| Compound | Symmetry | Functional | Result |
|---|---|---|---|
| BiInS3 | P2_1/m, monoclinic | r²SCAN+rVV10 | S 3p orbital occupancy per atom 4.6; occupied S 3p band center relative to the valence band maximum -2.24 eV |
| O6SnSr2Zr | Pmm2, orthorhombic | GW (G0W0@PBEsol) | calculated electronic band gap 5.44 eV |